DFT results

We ran r2SCAN+U on monoclinic URbCl4 (C2/c) and found that its U–Cl nearest-neighbor distance is 2.87 Å and its Rb–Cl nearest-neighbor distance is 3.36 Å.

We ran r2SCAN meta-GGA on Nb4CoPt3 (Pmm2) and found that its Nb–Co nearest-neighbor distance is 2.71 Å, its Nb–Pt nearest-neighbor distance is 2.71 Å, its shortest Nb–Nb bond length is 2.78 Å and its shortest Pt–Pt bond length is 2.78 Å.

When Mo9Ni7P6 (P-1) is calculated with r2SCAN meta-GGA, the Ni–P nearest-neighbor distance is 2.17 Å and the Mo–P nearest-neighbor distance is 2.43 Å.

We ran r2SCAN meta-GGA on hexagonal Co2K3H9 (P63/mmc) and found that its Co–H nearest-neighbor distance is 1.50 Å and its K–H nearest-neighbor distance is 2.77 Å.

We ran r2SCAN meta-GGA on hexagonal Rh3Mn2La (P6/mmm) and found that its Mn–Rh nearest-neighbor distance is 2.56 Å and its La–Mn nearest-neighbor distance is 3.18 Å.

We ran r2SCAN meta-GGA on monoclinic Ni2Ti6N (C2/m) and found that its Ti–N nearest-neighbor distance is 2.07 Å and its Ti–Ni nearest-neighbor distance is 2.43 Å.

When monoclinic FeHoGe2 (P21/m) is calculated with r2SCAN meta-GGA, the Fe–Ge nearest-neighbor distance is 2.29 Å and the Ho–Fe nearest-neighbor distance is 3.03 Å.

When CaNi2Si (R-3m) is calculated with r2SCAN meta-GGA, the Ni–Si nearest-neighbor distance is 2.32 Å and the Ca–Ni nearest-neighbor distance is 2.81 Å.

When monoclinic Mn3Ba8N8 (C2/m) is calculated with r2SCAN meta-GGA, the Mn–N nearest-neighbor distance is 1.69 Å and the Ba–N nearest-neighbor distance is 2.65 Å.

When cubic WBe4O7 (F-43m) is calculated with r2SCAN meta-GGA, the Be–O nearest-neighbor distance is 1.63 Å and the W–O nearest-neighbor distance is 1.92 Å.

We ran r2SCAN+U on monoclinic CoZnF5 (C2/c) and found that its Co–F nearest-neighbor distance is 1.84 Å and its Zn–F nearest-neighbor distance is 1.97 Å.

When monoclinic BiAu2BaAs (P21/m) is calculated with r2SCAN+rVV10, the Au–As nearest-neighbor distance is 2.52 Å, the Au–Bi nearest-neighbor distance is 2.97 Å and the Ba–Au nearest-neighbor distance is 3.23 Å.

We ran r2SCAN meta-GGA on orthorhombic ZnRuY (Pnma) and found that its Ru–Zn nearest-neighbor distance is 2.57 Å and its Y–Ru nearest-neighbor distance is 2.91 Å.

When tetragonal Mg8Sc (I4/mmm) is calculated with r2SCAN meta-GGA, the shortest Mg–Mg bond length is 3.11 Å and the Sc–Mg nearest-neighbor distance is 3.14 Å.

We ran r2SCAN meta-GGA on hexagonal AlPt2La (P63/mmc) and found that its Pt–Al nearest-neighbor distance is 2.60 Å and its La–Pt nearest-neighbor distance is 3.14 Å.

When orthorhombic IrNiO4 (Cmmm) is calculated with r2SCAN+U, the Ir–O nearest-neighbor distance is 1.84 Å and the Ni–O nearest-neighbor distance is 2.00 Å.

We ran r2SCAN meta-GGA on orthorhombic BiAu10Ca (Pmmm) and found that its shortest Au–Au bond length is 2.76 Å, its Au–Bi nearest-neighbor distance is 3.21 Å and its Ca–Au nearest-neighbor distance is 3.22 Å.

When tetragonal MnMg2CaS4 (I4/mmm) is calculated with r2SCAN meta-GGA, the Mn–S nearest-neighbor distance is 2.51 Å, the Mg–S nearest-neighbor distance is 2.64 Å and the Ca–S nearest-neighbor distance is 2.69 Å.

We ran r2SCAN meta-GGA on BaZr3N4 (P63/mmc) and found that its Zr–N nearest-neighbor distance is 2.21 Å and its Ba–N nearest-neighbor distance is 2.80 Å.

We ran r2SCAN+U on tetragonal Mo4InO6 (P4/mbm) and found that its Mo–O nearest-neighbor distance is 2.03 Å and its In–O nearest-neighbor distance is 2.43 Å.

When RbHgSbSe3 (P21/c) is calculated with r2SCAN+rVV10, the Sb–Se nearest-neighbor distance is 2.60 Å, the Hg–Se nearest-neighbor distance is 2.64 Å and the Rb–Se nearest-neighbor distance is 3.45 Å.

We ran r2SCAN meta-GGA on Na3AmTa4O12 (Amm2) and found that its Ta–O nearest-neighbor distance is 1.97 Å, its Na–O nearest-neighbor distance is 2.44 Å and its Am–O nearest-neighbor distance is 2.60 Å.

We ran r2SCAN meta-GGA on monoclinic Au4Pd3Mn2 (C2/m) and found that its Mn–Pd nearest-neighbor distance is 2.78 Å, its Pd–Au nearest-neighbor distance is 2.80 Å and its shortest Au–Au bond length is 2.81 Å.

When monoclinic Sn2SrRb2S4 (C2/m) is calculated with r2SCAN+rVV10, the Sn–S nearest-neighbor distance is 2.50 Å, the Sr–S nearest-neighbor distance is 2.94 Å and the Rb–S nearest-neighbor distance is 3.27 Å.